Computed values

AuMn2CrN (space group No. 123) by PBEsol (remark: another spin order may be lower) => magnetic moment 7.47 μB/formula unit